Simulation summary

Task: estimate the DFT (r2SCAN) result for a (001)-oriented surface of orthorhombic KLaTa2O7 (potassium lanthanum tantalum oxide) (Amm2).
Answer: E_surf 0.29 J/m2

Task: estimate the DFT (r2SCAN) result for a (011)-oriented surface of orthorhombic Y-Ag-In compound Y12Ag5In (Immm).
Answer: E_surf 1.13 J/m2